1. ordered Mg$_{0.2}$Cd$_{0.8}$Se$_{0.2}$Te$_{0.8}$ (R3m, No. 160): PET-OMat-S+D3(BJ) (machine-learned potential) volume of the unit cell (hexagonal axes) 993.3 Å³, number of atoms in the cell 30
2. HfTaNbAu (I4/mmm, No. 139): DFT-PBEsol cell volume V (16 atoms) 289.8 Å³
3. Li$_{4}$SO$_{3}$ (P3m1, No. 156): DFT-PBE cell volume (8 atoms) 82.33 Å³
4. Cs$_{3}$Sr$_{2}$PaO$_{6}$ (C2/m, No. 12): DFT (r2SCAN) unit-cell volume 491.5 Å³, number of formula units Z 2
5. WMoGe (R3m): DFT-PBEsol cell volume V (hexagonal axes) 140.2 Å³, number of formula units Z 3, volume per atom 15.58 Å³
6. L21 YPd$_{2}$In: HISS volume of the conventional unit cell 308.9 Å³, number of atoms in the cell 16
7. SrSi7P10 (P1): DFT (r2SCAN) volume of the unit cell (Z = 1) 366.7 Å³
8. Si$_{4}$Se$_{7}$S (P3m1, No. 156): HSE06+D3 unit cell volume 254.4 Å³, number of formula units Z 1
9. Cu$_{2}$ZnAl$_{2}$ (Pmmn, No. 59): SevenNet-l3i5 (machine-learned potential) cell volume 147.9 Å³, number of atoms in the cell 10
10. Sr$_{3}$Mg$_{2}$O$_{5}$ (Immm, No. 71): DFT (r2SCAN) cell volume V 292.2 Å³, number of formula units Z 2
11. scheelite-type YVO4 (I41/a): hybrid DFT (HSE06) cell volume V 281.9 Å³, number of atoms in the cell 24
12. ScCu2InO4 (C2/m): DFT-PBEsol volume of the unit cell (Z = 2) 211.1 Å³
13. Mn$_{4}$NbGa$_{3}$ (I4/mmm, No. 139): DFT (r2SCAN) volume of the unit cell (Z = 2) 233.8 Å³
14. natisite-type Li$_{2}$TiGeO$_{5}$: B3LYP volume of the unit cell 198.0 Å³, number of atoms in the cell 18
15. dipotassium monoxide (K$_{2}$O) (P$\bar{3}$, No. 147): DFT-PBE unit cell volume (Z = 3) 194.3 Å³
16. Na$_{2}$PbCuBr$_{6}$ (Fm$\bar{3}$m, No. 225): PET-OMat-S (machine-learned potential) unit cell volume 1314 Å³, number of atoms in the cell 40